Calculated properties

Task: estimate the PBEsol result for CuScS2 (space group I-42d).
Answer: conventional cell volume 323.9 Å³ and number of formula units Z 4

Task: estimate the WC result for α-CsPbI3 (space group Pm-3m).
Answer: conventional cell volume 247.6 Å³ and number of atoms in the cell 5

Task: estimate the LDA result for LaB$_{6}$ (space group Pm$\bar{3}$m).
Answer: conventional cell volume 69.04 Å³, number of formula units Z 1 and volume per atom 9.863 Å³

Q: What does r2SCAN give for Fe$_{5}$Ni$_{4}$Ge$_{4}$ (space group P$\bar{4}$3m)?
A: The conventional cell volume (13 atoms) is 175.6 Å³ and the volume per atom is 13.51 Å³.

Q: What does r2SCAN give for Zn6SSeTe4 (space group P3m1, No. 156)?
A: The conventional cell volume is 312.7 Å³ and the number of atoms in the cell is 12.

Task: estimate the PET-OMat-S (machine-learned potential) result for NiSn$_{4}$ (space group Ccce).
Answer: conventional cell volume 467.2 Å³ and number of formula units Z 4

Task: estimate the r2SCAN result for CsAgF$_{3}$ (space group I4/mmm).
Answer: conventional cell volume (20 atoms) 352.2 Å³

Task: estimate the r2SCAN+U result for Na2ZnNiF6 (space group P21/c).
Answer: conventional cell volume 228.4 Å³ and number of atoms in the cell 20

Q: What does r2SCAN give for W$_{2}$RhIr (space group Pmmm)?
A: The conventional cell volume (4 atoms) is 59.04 Å³.

Q: What does PET-MAD-S 1.6 (machine-learned potential) give for CsNa$_{2}$P (space group R$\bar{3}$m)?
A: The conventional cell volume (hexagonal axes) is 387.0 Å³ and the number of atoms in the cell is 12.

Task: estimate the PBEsol result for LiH (space group Fm-3m).
Answer: conventional cell volume (8 atoms) 63.04 Å³

Task: estimate the r2SCAN result for Zn$_{6}$As$_{3}$BrCl$_{2}$ (space group P31m).
Answer: conventional cell volume (Z = 1) 296.3 Å³

Task: estimate the PBE+U result for RbK2Fe2O4 (space group Fdd2).
Answer: conventional cell volume 1250 Å³ and number of formula units Z 8

Q: What does PET-OMAD-S (machine-learned potential) give for TlAlPAs (space group P3m1)?
A: The conventional cell volume is 99.29 Å³ and the number of atoms in the cell is 4.

Task: estimate the HSE12s result for WRu$_{3}$CoSi$_{5}$ (space group P4mm).
Answer: conventional cell volume (10 atoms) 120.5 Å³

Task: estimate the rev-vdW-DF2 result for Mg$_{2}$Cd$_{5}$ZnO$_{8}$ (space group P4mm).
Answer: conventional cell volume 223.6 Å³ and number of formula units Z 1